DFT results

## FeCr2Te4 (space group Fd-3m, #227)
HSE06 results
remark: another spin order may be lower
total spin moment: 2.28 μB per formula unit

## EuZn2Sn2 (space group P4/nmm, #129)
r2SCAN+rVV10 results
remark: the magnetic order is undecided
total spin moment: 0.00 μB per formula unit